Computed values

| Crystal | Space group | Functional | Remark | Result |
|---|---|---|---|---|
| Nb-V-Al compound NbVAl | No. 74 | r²SCAN | - | unit-cell volume 186.7 Å³; number of formula units Z 4; volume per atom 15.56 Å³ |
| K2PdSb2 | Cmcm | r²SCAN | - | conventional cell volume (20 atoms) 660.2 Å³ |
| cobalt zinc silicide Co$_{2}$ZnSi | No. 65 | GGA-PBEsol | doubtful: it relaxed to a cell whose proportions differ from the given one's by over 8% | cell volume (8 atoms) 86.32 Å³; volume per atom 10.79 Å³ |
| yttrium titanium nitride Y$_{3}$TiN$_{4}$ | No. 65 | r²SCAN | - | unit cell volume 210.7 Å³; number of atoms in the cell 16 |
| titanium tungsten nickel silicide TiW$_{2}$NiSi$_{4}$ | No. 6 | r²SCAN+rVV10 | - | conventional cell volume 108.5 Å³; number of atoms in the cell 8 |
| CsCl-type IrGa | Pm-3m | PET-OMat-S (machine-learned potential) | - | unit cell volume (Z = 1) 28.59 Å³; volume per atom 14.30 Å³ |
| CsEu(BH$_{4}$)$_{3}$ | No. 18 | r²SCAN | - | conventional cell volume (Z = 2) 383.2 Å³ |
| cobalt manganese oxide CoMn$_{2}$O$_{5}$ | No. 9 | r²SCAN+U | - | unit cell volume (Z = 4) 300.8 Å³ |
| Li2CdSn | Fm-3m | r²SCAN | - | cell volume V 297.6 Å³; number of atoms in the cell 16; volume per atom 18.60 Å³ |
| MgScRh4 | F-43m | r²SCAN+rVV10 | - | cell volume (Z = 4) 381.5 Å³ |
| yellow thallium(I) iodide | - | GGA-PBE | - | volume of the unit cell (8 atoms) 338.2 Å³; volume per atom 42.28 Å³ |
| copper cadmium fluoride CuCdF$_{5}$ | No. 12 | SevenNet-0 (machine-learned potential) | - | unit cell volume 194.5 Å³; number of formula units Z 2 |
| Zr-Mo compound Zr$_{5}$Mo$_{2}$ | No. 139 | PET-OMat-S (machine-learned potential) | - | conventional cell volume 291.6 Å³; number of atoms in the cell 14 |
| scandium tantalum carbide Sc$_{2}$TaC$_{2}$ | No. 164 | r²SCAN+D4 | - | cell volume (Z = 1) 71.60 Å³ |
| Rh-Al compound Rh$_{2}$Al$_{3}$ | No. 139 | LAK | - | unit cell volume (Z = 2) 140.4 Å³; volume per atom 14.04 Å³ |
| lanthanum antimonide La$_{2}$Sb | No. 62 | GGA-PBEsol | doubtful: it relaxed to a cell whose proportions differ from the given one's by over 8% | conventional cell volume 363.4 Å³; number of atoms in the cell 12 |